compound; space group; system; method; adsorption energy of CO by HSE06+D4 [eV]
AgCu2TaS4; No. 111; (001)-oriented surface, slab: large; the study of adsorption in HSE06+D4 (starting from r2SCAN's structures); -0.94
Ti3Sn7O20; No. 65; (010)-oriented surface; the study of adsorption in HSE06+D4 (starting from r2SCAN's structures); -0.61